| Compound | Space group | Functional | Remark | Total magnetic moment [μB/formula unit] |
|---|---|---|---|---|
| rhombohedral LuFeAl2O6 | #155 | PBE | not the ground state | 5.0 |
| trigonal Y2CH | #156 | r²SCAN | - | 0.00 |
| orthorhombic LaNb2O6 | #62 | r²SCAN | the magnetic order is undecided | 0.00 |
| monoclinic ZnFe2S4 | #7 | r²SCAN | - | 0.00 |